Calculated properties

When monoclinic InHf$_{2}$Zr$_{3}$N$_{4}$ (C2/m, monoclinic) is calculated with r²SCAN (remark: doubtful), the a-axis length is 13.89 Å and the mean Hf–neighbor distance (3 nearest neighbors) is 2.214 Å.
When Ta3WC3 (R3m) is calculated with v2-sregTM, the calculated E$_{gap}$ is 0.0 eV.
When tetragonal Sr$_{2}$BiGaO$_{6}$(001) (I4/m, tetragonal) (terminated by BiGaO$_{4}$ over Sr$_{2}$O$_{2}$, from the bulk band edges) is calculated with r²SCAN, the surface electron affinity χ is 5.3 eV.
When hexagonal Ca$_{3}$Ir(CN)$_{3}$ (P6$_{3}$/m, hexagonal) is calculated with r²SCAN, the mean Bader atomic volume of calcium is 13.5 Å^3, the mean Bader atomic volume of iridium is 30.9 Å^3, the mean Bader atomic volume of carbon is 10.8 Å^3 and the mean Bader atomic volume of nitrogen is 18.9 Å^3.